[r2SCAN shifted to the HSE06 gap] Sr6Pt(CN2)2N3 (P2_12_12): calculated optical absorption onset relative to Eg = 0.06 eV, direct absorption onset at α = 10 μm⁻¹ = 1.12 eV, α at 589 nm (direct transitions only) = 3.4 per μm, η_max of an ideal 0.5 μm thick solar cell (direct transitions only) = 19.9 %